DFT results

Formula, Space group, Case, Theory, Remark, Result, experiment
PbPdTh, P-62m, -, r2SCAN+rVV10, -, density 12.46 g/cc; cohesive energy Ec 5.33 eV/atom; total DOS at the Fermi energy 0.517 per eV per atom, -
CuO2Y, P4/nmm, -, r2SCAN, -, density 6.13 g/cc; formation energy ΔEcp relative to the most competing phases 444 meV/atom; cohesive energy Ec 5.59 eV/atom, -
Na2Zn4O5, C2/m, -, r2SCAN, -, magnetization M 0.00 μB/atom, -
KNaRb2S6, Cm, -, optB88-vdW, doubtful, hole conductivity effective mass (directional harmonic mean) 2.449 m₀, -
LiInO2, P4/nmm, -, PBE+D3(BJ), doubtful, static εr 49.4, -
zinc-blende gallium arsenide, F-43m, -, GW (G0W0@PBE), -, calculated minimum direct band gap 0.856 eV, "band gap = 1.35 eV (ZnS type, 298 K)"
24R-SiC, R3m, +2.4% biaxial strain in the (0001) plane, LDA, -, calculated band gap 1.51 eV, "unstrained SiC (24R, R3m): band gap = 2.73 eV (indirect, exciton energy gap (exciton binding energy not added), low temperature, optical absorption and luminescence)"
ScHTe, P-6m2, -, r2SCAN, -, density 5.75 g/cc; formation energy ΔEcp relative to the most competing phases 14 meV/atom; cohesive energy Ec 3.93 eV/atom, -
IrRhZn2, R-3m, -, r2SCAN, -, density 12.88 g/cc; cohesive energy Ec 4.14 eV/atom; total DOS at the Fermi energy 0.39 per eV per atom, -
zinc-blende indium phosphide, -, -, r2SCAN+rVV10, -, density 4.75 g/cc; formation energy ΔEcp relative to the most competing phases -251 meV/atom; cohesive energy Ec 3.45 eV/atom, "density = 4.8 g/cm³ (zincblende), cohesive energy = 155 kcal/mol (four-coordinate structure)"
AgCsO, P-6m2, -, r2SCAN, -, magnetization M 0.00 μB/atom, -
AsMnTc, P-62m, -, r2SCAN, -, magnetization M 1.29 μB/atom, -
NaAgBr2, R-3m, -, PBE, -, cell volume per atom 26.2 A^3/atom, -
Ag2AlGaTe4, I-4, -, r2SCAN+rVV10, -, magnetization M 0.00 μB/atom, -
CoI5Mo, Ama2, -, r2SCAN+U+rVV10, -, ΔHf -0.35 eV/atom, -
Bi2Nb5, I4/mmm, -, r2SCAN, -, ΔHf -0.02 eV/atom, -
Cu3NiSi4Y4, P6_3/mmc, -, "r2SCAN, for the best-conducting or the mean polarisation", above a zero of ε1 at 0.51 eV that is too damped to count, lowest plasmon energy ħω_p (highest-conductivity or averaged polarization) 15.12 eV, -
NbMnGe, Pnma, -, r2SCAN, the magnetic order is undecided, magnetization M 0.78 μB/atom, -
Be2CdN2, P-3m1, -, PET-MAD-S 1.6 (machine-learned potential), -, ΔHf -0.58 eV/atom, -
TeO2, P3121, -, r2SCAN, -, density 5.60 g/cc; formation energy ΔEcp relative to the most competing phases -61 meV/atom; cohesive energy Ec 3.71 eV/atom, "TeO2 (P41212): cohesive energy = 3.57 eV per atom (heats of formation); TeO2 (tetragonal 422, P41212): density = 5990 kg/m³"
ZrMoC2, P-6m2, -, SCAN, doubtful: it includes the strain energy of another functional's geometry, ΔHf -0.46 eV/atom, -
Li3RhGe, R3m, -, r2SCAN+rVV10, -, density 4.72 g/cc; cohesive energy Ec 3.36 eV/atom; total DOS at the Fermi energy 0.333 per eV per atom, -
Cd2HgTe4Tl2, C2/c, -, r2SCAN+rVV10, -, ΔHf -0.36 eV/atom, -
potassium tetrafluoropalladate(II), P4/mmm, -, r2SCAN+rVV10, -, magnetization M 0.00 μB/atom, -